{"formula": "ScOBr", "sg": "Pmmn", "xc": "r²SCAN+rVV10", "vibrational Helmholtz free energy at 50 K [meV/atom]": 51, "vibrational Helmholtz free energy at 100 K [meV/atom]": 48, "vibrational Helmholtz free energy at 200 K [meV/atom]": 33, "vibrational Helmholtz free energy at 298 K [meV/atom]": 10, "vibrational Helmholtz free energy at 600 K [meV/atom]": -100, "vibrational Helmholtz free energy at 1000 K [meV/atom]": -302}
{"formula": "IrLaAsO", "sg": "P4/nmm, #129", "xc": "DFT-r2SCAN", "per-atom electron population of the occupied As(4s) states": 1.6, "occupied As 4s band centre relative to E_F [eV]": -12.51, "per-atom electron population of the occupied As(4p) states": 3.4, "occupied As 4p band centre relative to E_F [eV]": -4.97, "per-atom electron population of the occupied O(2p) states": 4.7, "occupied O 2p band centre relative to E_F [eV]": -4.46}
{"formula": "C4H3CuI2N2", "sg": "P2_1/c, #14", "xc": "r²SCAN+rVV10", "density-of-states mass m_d* for holes [m₀]": 5.3, "VB effective density of states at 300 K [per cm³]": 3.1e+20, "energy separation between the two highest valence bands [eV]": 0.00}
{"formula": "CrCo2S4", "sg": "Imma, #74", "xc": "r²SCAN shifted to the HSE06 gap", "calculated excess of the optical onset over the energy gap [eV]": 0.50, "threshold energy for direct absorption of 10 per micrometer [eV]": 2.05, "direct absorption coefficient at 589 nm [per μm]": 16, "theoretical maximum power conversion efficiency of a 0.5 μm thick solar cell from direct absorption [%]": 17.2}
{"formula": "CaMn2Bi2", "sg": "P21/m", "case": "(10-1) surface, ending in Bi over Mn, from the bulk band edges", "xc": "DFT-r2SCAN", "surface ionization potential (IP) [eV]": 3.71}
{"formula": "Ag2VO6As", "sg": "P-1, #2", "case": "n-type conduction", "xc": "HSE06 with spin–orbit coupling", "thermoelectric power (TEP) at 300 K with doping of 1e+18 per cubic centimetre [uV/K]": -701, "thermoelectric power (TEP) at 300 K with doping of 1e+19 per cubic centimetre [uV/K]": -503, "thermoelectric power (TEP) at 300 K with doping of 1e+20 per cubic centimetre [uV/K]": -305, "thermoelectric power (TEP) at 300 K with doping of 1e+21 per cubic centimetre [uV/K]": -110}
{"formula": "TaTiF", "sg": "Cm, #8", "xc": "r²SCAN+rVV10", "exfoliation energy (E_exf) [meV Å⁻²]": 22.5, "energy per atom required to isolate a layer from the bulk [meV/atom]": 28, "monolayer density of states at the Fermi level [per eV per atom]": 0.74, "monolayer WF [eV]": 4.73, "geometric thickness of one layer (without vdW radii) [Å]": 9.47}
{"formula": "KZrHP2O8", "sg": "P2/c, #13", "xc": "DFT-r2SCAN", "calculated E_g [eV]": 5.00}
{"formula": "HfBa2S2Se2", "sg": "I4/mmm, #139", "case": "(001)-plane biaxial strain: +2.4%, cell clamped out of plane", "xc": "rVV10+SOC", "softest optical mode frequency at q = 0 (negative if unstable) [cm^-1]": 49.15}
{"formula": "DyO2H2Cl", "sg": "P2_1/m, #11", "xc": "r²SCAN+rVV10", "vibrational Helmholtz free energy at 50 K [meV/atom]": 138, "vibrational Helmholtz free energy at 100 K [meV/atom]": 136, "vibrational Helmholtz free energy at 200 K [meV/atom]": 127, "vibrational Helmholtz free energy at 298 K [meV/atom]": 112, "vibrational Helmholtz free energy at 600 K [meV/atom]": 33, "vibrational Helmholtz free energy at 1000 K [meV/atom]": -120}
{"formula": "VScO3", "sg": "Pnma, #62", "xc": "r²SCAN+U", "net magnetic moment μ [μB per atom]": 0.00}
{"formula": "YAs3S6", "sg": "P2_1/m, #11", "xc": "DFT-HSE06", "calculated E_g [eV]": 1.34}
{"formula": "CsCl-type YbPd (111)/trigonal SrMg2Sb2 (0001)", "xc": "r²SCAN+rVV10", "d_min (film–substrate) [Å]": 2.73}
{"formula": "Ba2SrRuO6", "sg": "I4/m", "xc": "DFT-r2SCAN", "theoretical density [g cm⁻³]": 5.99}
{"formula": "C24H30Cl4N4O2", "sg": "P-1", "xc": "r²SCAN+rVV10", "electron effective mass m* [m₀]": 38.00}
{"formula": "Cd2HgTe3", "sg": "Cmc2_1, #36", "case": "lithium at the mercury position", "xc": "DFT-HSE06", "(0/-) charge transition level above the VBM [eV]": 0.04, "(0/-) charge transition level below the CBM [eV]": 1.02}